Computed values

## Dy₂VO₅ in P2₁/c
r2SCAN+U results
bulk modulus K: 121 GPa

## LaIr₂P₂ in I4/mmm
DFT (r2SCAN) results
electric field gradient Vzz at La: -2.06 ×10²¹ V/m²
quadrupole asymmetry parameter for lanthanum: 0.00
modulus of the lanthanum nuclear quadrupole coupling e²Qq/h: 10.3 MHz
highest-frequency La NQR line: 2.20 MHz
electric field gradient Vzz at P: -2.44 ×10²¹ V/m²
quadrupole asymmetry parameter for phosphorus: 0.00

## Zr₃O in Imma, (120) surface plane
DFT (r2SCAN) results
vacuum work function: 3.1 eV

## TbNi4As2 in P42/mnm
DFT (r2SCAN) results
modulus of the arsenic nuclear quadrupole coupling e²Qq/h: 54.2 MHz
highest-frequency As NQR line: 29.8 MHz

## CsTi₂Br₇ in P2₁/m
r2SCAN+U+rVV10 results
volume per atom: 31 Å3/atom

## yttrium fluoride (YF₃) in Cmcm, electrons in the conduction band
HSE06 with spin–orbit coupling results
S (300 K, doping 1e+18 cm⁻³): -544 uV/K
S (300 K, doping 1e+19 cm⁻³): -347 uV/K
S (300 K, doping 1e+20 cm⁻³): -162 uV/K
S (300 K, doping 1e+21 cm⁻³): -50 uV/K

## LaAgAl2Si in Imm2
DFT (r2SCAN) results
electric field gradient Vzz at Si: 1.09 ×10²¹ V/m²
quadrupole asymmetry parameter for silicon: 0.54

## SrIrZnGa2 in P4/mmm
DFT (r2SCAN) results
L* value: 70
CIELAB a*: -1
colour coordinate b*: -4
chroma C*: 4

## DyNiSb in F-43m
DFT (r2SCAN) results
remark: signs depend on the cell's orientation
electro-optic coefficient r41: 2.16 pm/V

## Co₅Al in P6̄2m, biaxially strained by -1% in the (0001) plane
EAM (force field) results
energy difference ΔE with respect to the unstrained lattice: 2.731 meV per atom
mean in-plane stress (negative in compression): -4.193 GPa

## ordered Mg₀.₅Cd₀.₅Te in Amm2
r2SCAN+rVV10 results
volume per atom: 34 Å3/atom

## LaPdMnGe₂ in I4̄m2
GAM results
D(E) averaged from about 0.2 eV below to about 0.2 eV above EF: 0.452 states/eV per atom
DOS spin polarization near EF: -14.03 %
highest spin moment of any atom: 3.914 μB

## C12H8N2O4S2 in C2/c
r2SCAN+rVV10 results
effective mass of holes at an angle of 12° to [101]: 11 m_0
effective mass of holes at an angle of 20° to [101̄]: 14 m_0
hole effective mass along b: 18 m_0

## La₅Y₁₁O₂₄ in P1
DFT (r2SCAN) results
Fröhlich coupling constant α for electrons: 2.14
polaron binding energy for electrons: 152 meV
conduction-band polaron mass: 0.96 m_0
⟨ħω_LO⟩: 69 meV

## scandium niobate (ScNbO₄) in Pnc2
DFT (r2SCAN) results
convex hull distance ΔE_hull: 14 meV per atom
cohesive energy: 6.98 eV per atom
density: 4.78 g cm⁻³

## Ti₅CrSb₂ in I4/mcm, Sb-121 Moessbauer spectrometry
DFT (r2SCAN) results
isomer shift at Sb nuclei (InSb standard): 2.07 mm/s
antimony nuclear quadrupole coupling e²Qq: 5.66 mm/s
electric field gradient Vzz at Sb: 12.9 ×10²¹ V/m²
quadrupole asymmetry parameter for antimony: 0.99

## Zr₄MnNiP₂ in Pm
DFT (r2SCAN) results
formation energy: -0.9 eV per atom

## Sc₃ZnO in Cmcm
DFT (LDA) results
remark: doubtful: it includes the strain energy of another functional's geometry
formation energy: -1.6 eV per atom

## Ba2HfO2S2 in I4/mmm
DFT (r2SCAN) results
convex hull distance ΔE_hull: 87 meV per atom
cohesive energy: 6.08 eV per atom
density: 6.20 g cm⁻³
ΔHf (incl. SOC): -2.928 eV per atom

## Cu₃AgIn in Cm, external pressure of 5 GPa
hybrid DFT (HSE06) results
remark: doubtful: it relaxed to a cell whose proportions differ from the given one's by over 8%
D(E) averaged from about 0.2 eV below to about 0.2 eV above EF: 0.236 states/eV per atom

## MgNi₂F₆ in P3̄1m, 600 K
r2SCAN+U results
lattice heat conductivity: 5.2 W/(m·K)
isotopically pure κph: 5.2 W/(m·K)
phonon thermal conductivity for a grain size of 100 nm: 4.4 W/(m·K)
thermal diffusivity α (lattice only): 1.4 mm²/s
volumetric heat capacity at constant volume: 3.63 MJ/(m³ K)
heat-capacity-weighted anharmonic phonon linewidth as a percentage of frequency: 3.1

## Mg₂PdGa₂ in C2/m, (001) surface plane, MgGa-terminated, with MgPd beneath
DFT (r2SCAN) results
vacuum work function: 3.9 eV

## Ti₂ZrVGe₂ in P4̄m2
hybrid DFT (HSE06) results
D(E) averaged from about 0.4 eV below to about 0.4 eV above EF: 0.616 states/eV per atom
maximum phonon frequency at Γ (simulation cell): 349.1 cm⁻¹
enthalpy of mixing ΔH_mix from the P4/nmm end members TiVGe and TiZrGe: 44.73 meV per atom

## La8SiSb5 in I-4
r2SCAN+rVV10 results
electric field gradient Vzz at Si: 1.84 ×10²¹ V/m²
quadrupole asymmetry parameter for silicon: 0.00